Computed values

Crystal	Theory	Remark	Interface separation energy [J m⁻²]
Ti₂InN(10-10) deposited on ZrSiO₄(110)	r2SCAN+rVV10	this method failed a lab check: work of separation	0.84
Sn(100) deposited on Bi₂O₂Se(101)	r2SCAN+rVV10	this method failed a lab check: work of separation	0.57